Simulation summary

Compound & Space group & Theory & Remark & Result \\
\hline
Ag2 Ni1 Rh1 & P4/mmm & PBEsol & - & volume of the conventional unit cell 57.03 Å³; number of atoms in the cell 4 \\
C1 Fe4 Ga4 & I4/mmm & MACE-MPA-0 (machine-learned potential) & - & unit cell volume (18 atoms) 222.6 Å³ \\
La3Ni3Ir & Cmcm & r²SCAN & - & conventional cell volume 578.5 Å³; number of atoms in the cell 28 \\
In2 Sn5 & Immm & PBEsol & - & unit-cell volume 374.4 Å³; number of formula units Z 2; volume per atom 26.74 Å³ \\
O8 Sr1 Te3 & P4$_{2}$/m & r²SCAN & - & unit cell volume 318.7 Å³; number of formula units Z 2 \\
Cl6 Zn1 & P$\bar{1}$ & r²SCAN+rVV10 & - & conventional cell volume 165.0 Å³; number of atoms in the cell 7 \\
Te4 Zr3 & R$\bar{3}$m & rev-vdW-DF2 & - & conventional cell volume (hexagonal axes) 570.2 Å³; number of formula units Z 3; volume per atom 27.15 Å³ \\
Al3 S4 & C2/m & PET-OMat-S (machine-learned potential) & - & unit-cell volume 249.3 Å³; number of atoms in the cell 14 \\
Pd3 Sc2 Y1 & P4/mmm & r²SCAN & - & conventional cell volume 114.5 Å³; number of atoms in the cell 6 \\
Pb3ZnTe4 & P-43m & PET-OMat-S (machine-learned potential) & - & cell volume V 349.1 Å³; number of atoms in the cell 8; volume per atom 43.64 Å³ \\
Sc3ZrP4 & Cmmm & r²SCAN & - & unit cell volume 298.4 Å³; number of formula units Z 2 \\
Ca1 Ir2 Rh2 Y1 & Imm2 & r²SCAN & - & cell volume V (12 atoms) 212.0 Å³; volume per atom 17.67 Å³ \\
Al1 Ga3 S2 Se1 Te1 & P1 & rev-vdW-DF2 & doubtful: it relaxed to a cell whose proportions differ from the given one's by over 8% & cell volume V 198.2 Å³; number of formula units Z 1 \\
Zn1 Zr2 & I4/mmm & WC & - & unit cell volume (6 atoms) 118.2 Å³ \\
Cu5 Ge3 La1 & Cmcm & r²SCAN & - & volume of the unit cell 578.5 Å³; number of atoms in the cell 36 \\
Cs1 Mn2 S1 Sb1 & Cmcm & r²SCAN+rVV10 & - & volume of the unit cell (20 atoms) 564.0 Å³ \\